- K2Te2 [P-62m]: HSE06 hybrid DFT computed least direct gap 1.70 eV
- CoFeVO5 [Pnma]: r2SCAN+U computed least direct gap 2.08 eV
- Cs2NaGaBr6 [Fm-3m]: HSE06 hybrid DFT computed least direct gap 2.66 eV
- BaAgSb [P63/mmc]: HSE06 hybrid DFT computed least direct gap 1.03 eV
- calcium metatantalate [Immm]: r2SCAN meta-GGA computed least direct gap 2.87 eV
- K6CuBiO2 [Cmmm]: HSE06 hybrid DFT computed least direct gap 1.24 eV
- CsRb2AlF6 [P4/nmm]: r2SCAN meta-GGA computed least direct gap 7.46 eV
- Ca2CdSb2 [Pnma]: HSE06 hybrid DFT computed least direct gap 0.79 eV
- TlB2F7 [P-6m2]: r2SCAN0 computed least direct gap 8.73 eV, computed band gap with spin-orbit coupling 7.91 eV, density 3.50 g/cm³, energy above competing phases 30 meV/atom
- DyCuS2 [R-3m]: HSE06 hybrid DFT (remark: 4f levels left out) computed least direct gap 3.58 eV
- Cs2RbBiCl6 [Fm-3m]: HSE06 hybrid DFT computed least direct gap 4.94 eV
- Rb2NiH6 [Fm-3m]: HSE06 hybrid DFT computed least direct gap 4.61 eV
- Si2H5O(OH) [P21]: r2SCAN+D4 computed least direct gap 6.15 eV
- SrCaMg2Si2 [P21/m]: HSE06 hybrid DFT computed least direct gap 0.33 eV
- Li2NbSbO6 [P-1]: HSE06 hybrid DFT computed least direct gap 5.20 eV
- MgMn2As2 [P-3m1]: HSE06 hybrid DFT computed least direct gap 1.78 eV, density 4.68 g/cm³